First-principles data

## junction between Ga0.6875In0.3125As and AlAs, pseudomorphic on In0.25Al0.75As(001)
HSE06 with spin–orbit coupling results
conduction-band offset (AlAs minus Ga0.6875In0.3125As): 0.503 eV
valence-band offset (Ga0.6875In0.3125As minus AlAs): 0.520 eV
calculated band gap E_g of Ga0.6875In0.3125As: 0.801 eV
calculated band gap E_g of AlAs: 1.82 eV

## delta-AuSn [P63/mmc], -0.5% uniaxial strain along [0001]
PBEsol results
softest optical mode frequency at q = 0 (negative if unstable): 52.59 cm⁻¹

## W6AlK5O22 [C2]
r²SCAN results
number of electrons in occupied 3p states per K atom: 6.0
DOS-weighted average of E − E_VBM over occupied K 3p states: -10.93 eV
number of electrons in occupied 3p states per Al atom: 0.6
DOS-weighted average of E − E_VBM over occupied Al 3p states: -3.44 eV
number of electrons in occupied 5d states per W atom: 3.1
DOS-weighted average of E − E_VBM over occupied W 5d states: -3.70 eV

## YMnAl11 [C2/m]
r²SCAN results
largest on-site spin moment (sphere-integrated): 2.55 Bohr magnetons

## MnCaGe3 [P63/mmc]
r²SCAN results
intensity reflection coefficient at 450 nm: 53 %
intensity reflection coefficient at 550 nm: 55 %
intensity reflection coefficient at 633 nm: 55 %
intensity reflection coefficient at 650 nm: 55 %

## Pd2BaS4 [P21/m], at a temperature of 600 K
r²SCAN results
median mean free path of heat carriers: 13 nm
median group velocity v_g of the heat carriers: 2.0 km/s
median lifetime of heat-carrying phonons: 6.2 ps

## InLa2SrN [P4/mmm]
r²SCAN+rVV10 results
La–N nearest-neighbor distance: 2.56 angstrom
Sr–N nearest-neighbor distance: 2.61 angstrom
Sr–In nearest-neighbor distance: 3.62 angstrom

## AlInZr2 (100) surface [I4/mmm], d_slab = 8.6 Å
optB88-vdW results
density of states within about 0.2 eV of the Fermi energy: 0.963 states/eV per atom

## In2CoSc3 [P4/mmm], biaxially strained by -1.2% in the (110) plane
PBEsol results
V/N: 19 Å³ per atom

## NiF2(110) (P42/mnm) grown on CuRhO2(10-14) (R-3m)
r²SCAN+rVV10 with HSE06 band edges results
valence-band offset (NiF2 minus CuRhO2): -1.32 eV
conduction-band offset (NiF2 minus CuRhO2): 2.37 eV

## Zn3Ag4MgCa2 [P-4m2]
r²SCAN results
CIELAB lightness L*: 93
color coordinate a*: 0.00
b* (CIELAB color): 2
CIELAB chroma C*: 2

## Nb3S5 [P1], electrons
HSE06 with spin–orbit coupling results
S (600 K, doping 1e+18 cm⁻³): 50 uV/K
S (600 K, doping 1e+19 cm⁻³): 48 uV/K
S (600 K, doping 1e+20 cm⁻³): 30 uV/K
S (600 K, doping 1e+21 cm⁻³): -38 uV/K

## Sn2NpMnS5 [Cmc21]
r²SCAN+rVV10 results
net magnetization: 0.0 μB/atom

## ZrTi4S8 [R-3m]
r²SCAN results
enthalpy of formation: -1.7 eV/atom

## Co2Fr3Br8 [R-3m]
r²SCAN+U+rVV10 results
Co–Br nearest-neighbor distance: 2.37 angstrom
Fr–Br nearest-neighbor distance: 3.62 angstrom

## Al4Zr9O3 [P63/mmc]
r²SCAN results
intensity reflection coefficient at 450 nm: 51 %
intensity reflection coefficient at 550 nm: 52 %
intensity reflection coefficient at 633 nm: 52 %
intensity reflection coefficient at 650 nm: 51 %